{"formula": "ScPtSn", "sg": "P-62c", "xc": "r²SCAN", "average QTAIM charge of Sc [e]": 1.64, "average QTAIM charge of Pt [e]": -1.77, "average QTAIM charge of Sn [e]": 0.14}
{"formula": "tetragonal KCaInCl4", "sg": "I4mm", "xc": "r2SCAN+rVV10", "average QTAIM charge of K [e]": 0.88, "average QTAIM charge of Ca [e]": 1.58, "average QTAIM charge of In [e]": 0.80, "average QTAIM charge of Cl [e]": -0.82}